According to r2SCAN+rVV10, KCaScCl$_{6}$ in P-31c, trigonal has a ΔE$_{hull}$ of 4 meV/atom, an energy of cohesion of 4.27 eV/atom and a crystal density of 2.15 g/cm³. According to DFT (r2SCAN), La3CF5 in C2/c has a ΔE$_{hull}$ of 0.0 meV/atom, an energy of cohesion of 6.08 eV/atom and a crystal density of 5.62 g/cm³. At the r2SCAN+rVV10 level, MnMoS$_{4}$ in Cmm2, orthorhombic shows a ΔE$_{hull}$ of 188 meV/atom, an energy of cohesion of 4.34 eV/atom and a crystal density of 4.36 g/cm³. According to r2SCAN+U+rVV10, BaFeCl$_{4}$ in I4$_{1}$22, tetragonal has a ΔE$_{hull}$ of 82 meV/atom and a crystal density of 2.89 g/cm³. According to DFT (r2SCAN), KPO3 in Pnma has a ΔE$_{hull}$ of 13 meV/atom, an energy of cohesion of 4.99 eV/atom and a crystal density of 2.43 g/cm³. In the lab, KPO3 (phase not stated) shows a density of 2.39 g/cm³. According to DFT (r2SCAN), Ba$_{2}$PdCrO$_{6}$ in P-3m1, trigonal has a ΔE$_{hull}$ of 160 meV/atom, an energy of cohesion of 4.99 eV/atom and a crystal density of 6.20 g/cm³. At the DFT (r2SCAN) level, TaAsO$_{4}$ in Pnna, orthorhombic shows a ΔE$_{hull}$ of 52 meV/atom, an energy of cohesion of 5.98 eV/atom, a crystal density of 6.65 g/cm³ and a SOC-corrected formation energy of -2.276 eV/atom. At the r2SCAN+U+rVV10 level, RbMnSbI$_{6}$ in P312, trigonal shows a ΔE$_{hull}$ of 48 meV/atom, a crystal density of 4.32 g/cm³ and a SOC-corrected formation energy of -0.779 eV/atom. According to r2SCAN+U, Ce2SiO4Te in Pbcm has a ΔE$_{hull}$ of 0.0 meV/atom and a crystal density of 6.29 g/cm³. In experiments on Ce2SiO4Te (orthorhombic), the density is 6.356 g/cm³ (single crystal, 153 K, calculated from X-ray cell). According to r2SCAN+U, NaGdCoWO$_{6}$ in P2$_{1}$, monoclinic has a ΔE$_{hull}$ of 0.0 meV/atom and a crystal density of 7.39 g/cm³. According to r2SCAN+U, Sr$_{4}$FeRh$_{2}$O$_{9}$ in P321, trigonal has a ΔE$_{hull}$ of 0.0 meV/atom and a crystal density of 5.85 g/cm³. According to r2SCAN+U+rVV10, MnI$_{2}$·2H$_{2}$O in C2/m, monoclinic has a ΔE$_{hull}$ of 0.0 meV/atom, a crystal density of 3.66 g/cm³ and a SOC-corrected formation energy of -1.007 eV/atom. As measured, MnI2(H2O)2 (phase not stated) has a formation enthalpy of -201.4 kcal/mol (298 K). According to r2SCAN+U, Ca2Fe22O33 in P1 has a ΔE$_{hull}$ of 18 meV/atom and a crystal density of 4.82 g/cm³. According to DFT (r2SCAN), FrIF6 in R-3 has a ΔE$_{hull}$ of 11 meV/atom, a crystal density of 4.84 g/cm³ and a SOC-corrected formation energy of -2.009 eV/atom. At the r2SCAN+rVV10 level, FrHgI$_{3}$ in C2/m, monoclinic shows a ΔE$_{hull}$ of 7 meV/atom, a crystal density of 5.84 g/cm³ and a SOC-corrected formation energy of -0.908 eV/atom. At the r2SCAN+rVV10 level, Nb3SeI3Cl4 in P3m1 shows a ΔE$_{hull}$ of 37 meV/atom, an energy of cohesion of 4.17 eV/atom, a crystal density of 4.99 g/cm³ and a SOC-corrected formation energy of -1.200 eV/atom. At the DFT (r2SCAN) level, NaCoZrSe$_{3}$ in P2$_{1}$/m, monoclinic shows a ΔE$_{hull}$ of 16 meV/atom, an energy of cohesion of 4.38 eV/atom and a crystal density of 5.01 g/cm³. According to r2SCAN+rVV10, BaThBr$_{6}$ in Pmma, orthorhombic has a ΔE$_{hull}$ of 45 meV/atom, an energy of cohesion of 4.33 eV/atom, a crystal density of 5.68 g/cm³ and a SOC-corrected formation energy of -2.145 eV/atom. At the r2SCAN+rVV10 level, HgCd$_{2}$Se$_{2}$S in Cmc2$_{1}$, orthorhombic shows a ΔE$_{hull}$ of 29 meV/atom, an energy of cohesion of 2.54 eV/atom, a crystal density of 6.21 g/cm³ and a SOC-corrected formation energy of -0.562 eV/atom. At the r2SCAN+rVV10 level, C$_{19}$H$_{6}$F$_{6}$O$_{6}$ in P2$_{1}$, monoclinic shows a ΔE$_{hull}$ of 246 meV/atom, an energy of cohesion of 5.58 eV/atom and a crystal density of 1.82 g/cm³. At the DFT (r2SCAN) level, K$_{2}$Ga$_{2}$As$_{2}$O$_{7}$ in P-3m1, trigonal shows a ΔE$_{hull}$ of 0.0 meV/atom, an energy of cohesion of 4.38 eV/atom and a crystal density of 3.55 g/cm³.